non-crystalline O57.14Al28.57Mg14.29, holes trapped by the film itself by hybrid DFT (HSE06) (remark: this method failed its lab check; a learned potential made the glass) => standard deviation over sites of the transition level above valence band (+2/+1) 0.29 eV, standard deviation over sites of the transition level above valence band (+1/0) 0.19 eV, standard deviation over sites of the transition level above valence band (+2/0) 0.20 eV
non-crystalline O45.45Si36.36N18.18, V_N by hybrid DFT (HSE06) (remark: this method failed its lab check in oxides; a learned potential made the glass; HSE06 spreads holes too much in silica; often metastable) => standard deviation over sites of the transition level above valence band (+2/+1) 0.85 eV
non-crystalline Al50N50, Ti_Al by hybrid DFT (HSE06) (remark: this method failed its lab check in oxides; a learned potential made the glass; the carrier often lies away from the defect) => standard deviation over sites of the transition level above valence band (0/-1) 0.29 eV
amorphous ZrSiO4, interstitial Cu by hybrid DFT (HSE06) (remark: this method failed its lab check; a learned potential made the glass) => standard deviation over sites of the transition level above valence band (+2/+1) 0.39 eV, standard deviation over sites of the transition level above valence band (+1/0) 0.18 eV, standard deviation over sites of the transition level above valence band (0/-1) 0.23 eV, standard deviation over sites of the transition level above valence band (+1/-1) 0.17 eV
non-crystalline O60Y40, Bi_Y by hybrid DFT (HSE06) (remark: this method failed its lab check; a learned potential made the glass) => standard deviation over sites of the transition level above valence band (+2/+1) 0.28 eV, standard deviation over sites of the transition level above valence band (+1/0) 0.30 eV, standard deviation over sites of the transition level above valence band (0/-1) 0.25 eV, standard deviation over sites of the transition level above valence band (+2/0) 0.28 eV
amorphous SrTiO3, Zr on Ti's site by hybrid DFT (HSE06) (remark: this method failed its lab check; a learned potential made the glass; the carrier often lies away from the defect) => standard deviation over sites of the transition level above valence band (+1/0) 0.17 eV, standard deviation over sites of the transition level above valence band (0/-1) 0.16 eV
non-crystalline O62.5Al25Hf12.5, C_O by hybrid DFT (HSE06) (remark: this method failed its lab check; a learned potential made the glass) => standard deviation over sites of the transition level above valence band (+2/+1) 0.34 eV, standard deviation over sites of the transition level above valence band (+1/0) 0.23 eV, standard deviation over sites of the transition level above valence band (0/-1) 0.44 eV, standard deviation over sites of the transition level above valence band (-1/-2) 0.77 eV, standard deviation over sites of the transition level above valence band (+2/0) 0.25 eV, standard deviation over sites of the transition level above valence band (0/-2) 0.44 eV
non-crystalline O60Zn20Sn20, C_O by hybrid DFT (HSE06) (remark: this method failed its lab check; a learned potential made the glass; only 3 of 6 sites gave a value; often metastable) => standard deviation over sites of the transition level above valence band (+2/+1) 0.22 eV
non-crystalline O66.67Zr33.33, Mo_Zr by hybrid DFT (HSE06) (remark: this method failed its lab check; a learned potential made the glass) => standard deviation over sites of the transition level above valence band (+2/+1) 0.14 eV, standard deviation over sites of the transition level above valence band (+1/0) 0.21 eV, standard deviation over sites of the transition level above valence band (0/-1) 0.32 eV
non-crystalline O60Al40, Y_Al by hybrid DFT (HSE06) (remark: this method failed its lab check; a learned potential made the glass) => standard deviation over sites of the transition level above valence band (+1/0) 0.37 eV
amorphous TiO2, Bi on Ti's site by hybrid DFT (HSE06) (remark: this method failed its lab check; a learned potential made the glass) => standard deviation over sites of the transition level above valence band (+1/0) 0.26 eV, standard deviation over sites of the transition level above valence band (0/-1) 0.16 eV, standard deviation over sites of the transition level above valence band (+1/-1) 0.20 eV
non-crystalline O66.67Te33.33, F_O by hybrid DFT (HSE06) (remark: this method failed its lab check; a learned potential made the glass) => standard deviation over sites of the transition level above valence band (+1/0) 0.33 eV